r²SCAN+U run on NO5Pu3 (C2/c, #15) finished: average Pu Bader charge = 2.47 e, average N Bader charge = -1.26 e, average O Bader charge = -1.23 e
r²SCAN+rVV10 run on BiAuTe (P3m1) finished: average Bi Bader charge = 0.67 e, average Au Bader charge = -0.49 e, average Te Bader charge = -0.19 e
r²SCAN run on CaMg9Ni3 (C2/m, #12) finished: average Ca Bader charge = 1.30 e, average Mg Bader charge = 1.14 e, average Ni Bader charge = -3.86 e
r²SCAN run on Ga4La2Sr (Immm, #71) finished: average Sr Bader charge = 1.36 e, average La Bader charge = 1.28 e, average Ga Bader charge = -0.98 e